When Mg5Sn2 (P42/mnm) is calculated with r2SCAN+rVV10, the volume of the unit cell (14 atoms) is 339.9 Å³.

When Sr2WO5 (C2/c) is calculated with HSE12, the volume of the unit cell (32 atoms) is 466.9 Å³ and the volume per atom is 14.59 Å³.

When GdIrSi (Pnma) is calculated with r2SCAN meta-GGA, the volume of the unit cell (12 atoms) is 218.0 Å³.

We ran PET-OMAD-S (machine-learned potential) on 1T-PdSe₂ (remark: doubtful: it relaxed to a cell whose proportions differ from the given one's by over 8%) and found that its volume of the unit cell (Z = 1) is 57.08 Å³ and its volume per atom is 19.03 Å³.

When Ag₈Ru₈O₂₇ (C222) is calculated with r2SCAN meta-GGA, the volume of the unit cell (86 atoms) is 1030 Å³ and the volume per atom is 11.98 Å³.

When Sr3Ni6P2Sb4 (Immm) is calculated with DFT (PBE), the volume of the unit cell is 585.0 Å³ and the number of atoms in the cell is 30.

We ran DFT (PBEsol) on MnFe₇ (Fm3̄m) (remark: doubtful) and found that its volume of the unit cell (32 atoms) is 328.1 Å³ and its volume per atom is 10.25 Å³.

We ran r2SCAN meta-GGA on paraelectric SbSI and found that its volume of the unit cell (12 atoms) is 384.2 Å³.

When Ni3Cu3Sn2 (Pmm2) is calculated with DFT (PBEsol), the volume of the unit cell (Z = 1) is 104.1 Å³.

When B2 NiMn (Pm3̄m) is calculated with DFT (PBEsol), the volume of the unit cell is 23.60 Å³ and the number of formula units Z is 1.

When Hf₂ZrTiS₈ (P4̄2m) is calculated with DFT (PBE), the volume of the unit cell is 240.6 Å³, the number of atoms in the cell is 12 and the volume per atom is 20.05 Å³.

We ran r2SCAN meta-GGA on Co2HfGe (P63/mmc) and found that its volume of the unit cell (8 atoms) is 113.6 Å³.

When RbPaTiO₅ (C2/c) is calculated with r2SCAN meta-GGA, the volume of the unit cell (Z = 4) is 555.8 Å³.

We ran r2SCAN meta-GGA on BaSnF₆ (P2/m) and found that its volume of the unit cell (Z = 1) is 129.3 Å³ and its volume per atom is 16.16 Å³.

We ran r2SCAN meta-GGA on CaY₂BeO₅ (Pnma) and found that its volume of the unit cell is 401.4 Å³ and its number of formula units Z is 4.

We ran DFT (PBEsol) on EuLuCl6 (P-6) and found that its volume of the unit cell is 185.4 Å³ and its number of formula units Z is 1.

We ran PET-OMat-S (machine-learned potential) on In₃Al₂As₄Sb (R3m) and found that its volume of the unit cell (hexagonal axes) is 849.6 Å³ and its number of formula units Z is 3.

We ran r2SCAN meta-GGA on TiIrCdAl (F4̄3m) and found that its volume of the unit cell is 251.8 Å³ and its number of atoms in the cell is 16.

We ran rev-vdW-DF2 on WMoP2I2 (P-6m2) and found that its volume of the unit cell is 121.9 Å³ and its number of formula units Z is 1.

When KCa₂Zn₂C₆Cl (P3m1) is calculated with r2SCAN+rVV10, the volume of the unit cell (12 atoms) is 200.6 Å³.

When SbTe (P3̄m1) is calculated with vdW-DF-cx, the volume of the unit cell is 377.6 Å³, the number of formula units Z is 6 and the volume per atom is 31.47 Å³.

When CdCN₂ (R3̄m) is calculated with PET-OMat-S (machine-learned potential), the volume of the unit cell (hexagonal axes) is 164.7 Å³, the number of atoms in the cell is 12 and the volume per atom is 13.72 Å³.

When 2H-BaMnO₃ (P6₃/mmc) is calculated with DFT (PBEsol) (remark: not the ground state), the volume of the unit cell (Z = 2) is 135.2 Å³.

When CaGeN (P4/nmm) is calculated with DFT-LDA, the volume of the unit cell is 90.93 Å³, the number of formula units Z is 2 and the volume per atom is 15.16 Å³.